orthorhombic CrPd6Al (Cmmm, no. 65) / DFT-r2SCAN / nearest-neighbour bond length d(Pd–Al): 2.54 Å / nearest-neighbour bond length d(Cr–Pd): 2.63 Å
hexagonal SrNi4Ga6 (P-6m2, no. 187) / DFT-r2SCAN (remark: metallic, and in good metals electrons carry most of the heat) / B/G: 2.08 / longitudinal speed of sound: 4.99 km s⁻¹ / transverse wave speed c_T: 2.70 km s⁻¹ / mean acoustic wave velocity: 3.02 km s⁻¹ / θ_D: 364 K / κ_min: 0.95 W/m-K
orthorhombic SrPdZn (Pnma, no. 62) / DFT-r2SCAN / density of states at the Fermi energy: 0.37 per eV per atom
monoclinic K2LaBiO4 (P2/m, no. 10) / DFT-r2SCAN / density of states effective mass for electrons: 1.1 m_e / effective conduction band density of states (300 K): 2.7e+19 cm⁻³ / energy difference between the first and second conduction bands: 1.41 eV / m_h: 1.3 m_e / m_dh*: 1.7 m_e / effective valence band density of states (300 K): 5.5e+19 cm⁻³
monoclinic Na3Y2UTe6 (C2/m, no. 12) / r2SCAN+rVV10 / electron effective mass along b: 0.43 m_e / electron mass 7° off the a-axis: 0.45 m_e / electron effective mass at 7° from the normal to the ab plane: 0.63 m_e
monoclinic NiZr2Se4 (C2/m, no. 12) / DFT-r2SCAN / net magnetization: 0.0 μB/atom
rhombohedral NaTi3S6 (R-3, no. 148) / DFT-r2SCAN / formation energy: -1.6 eV/atom
o-Zr3N4 / DFT-HSE06 / net magnetization: 0.0 μB/atom